Simulation summary

## Ti3Cu (Pm-3m, no. 221), keeping the Zr3Cu lattice
DFT (LDA) results
mean density of states in a window of roughly ±0.2 eV centred on EF: 2.149 states/eV per atom
average Fermi velocity: 1.402 10⁵ m/s
largest atomic spin magnetic moment: 0.000 μB

## Sr2InSn2 (P4/mnc, no. 128)
DFT-r2SCAN results
interband ε2 at 0.5 eV: 39
interband ε2 at 0.75 eV: 43
interband ε2 at 1 eV: 31
interband ε2 at 1.25 eV: 28
interband ε2 at 1.5 eV: 23
interband ε2 at 2 eV: 17

## BiInO3 (bismuth indate) (Pnma, no. 62), electron carriers
HSE06+SOC results
600 K Seebeck coefficient when doped to 1e+18 carriers per cubic centimeter: -673 uV/K
600 K Seebeck coefficient when doped to 1e+19 carriers per cubic centimeter: -475 uV/K
600 K Seebeck coefficient when doped to 1e+20 carriers per cubic centimeter: -284 uV/K
600 K Seebeck coefficient when doped to 1e+21 carriers per cubic centimeter: -120 uV/K

## TlSnAsTe3 (P21/m, no. 11)
r2SCAN+rVV10 results
mean Bader atomic volume of thallium: 30.7 Å3
mean Bader atomic volume of tin: 23.6 Å3
mean Bader atomic volume of arsenic: 23.7 Å3
mean Bader atomic volume of tellurium: 39.8 Å3